At the DFT-r2SCAN level, NaLi2Sb (Fm-3m) shows a ρ of 3.34 g/cm3, a signed distance to the hull of all other phases (positive above) of -12 meV/atom and an E_coh of 2.39 eV/atom. At the DFT-r2SCAN level, spinel cadmium orthosilicate shows a ρ of 6.41 g/cm3, a signed distance to the hull of all other phases (positive above) of 119 meV/atom and an E_coh of 4.55 eV/atom.